Simulation summary

formula	symmetry	functional	result
LaYIrI	P-3m1	r2SCAN+rVV10	net moment 0.00 μB per formula unit
Ba2Cu2O3	C2/m	r2SCAN meta-GGA	total spin moment 0.00 μB/formula unit
Ac$_{6}$AsS$_{5}$	No. 194	r2SCAN meta-GGA	magnetic moment 0.00 μB/formula unit
Cs$_{3}$Bi$_{2}$	No. 186	DFT (PBEsol)	total magnetic moment 0.00 μB/formula unit